Calculated properties

| Crystal | Space group | Method | ħω_p (intraband, unscreened) [eV] | Minimum unscreened ħω_p over polarizations [eV] | ħω of the lowest plasmon [eV] | Q_LSP (−ε′/ε″) at 633 nm | Solar absorptivity of the opaque material [%] | Daylight transmittance of a 10 nm film [%] |
|---|---|---|---|---|---|---|---|---|
| Ga1 P3 Pt7 Sr2 | I4̄m2 | r2SCAN meta-GGA | 2.33 | 0.61 | 14.69 | 0.13 | 45 | 28 |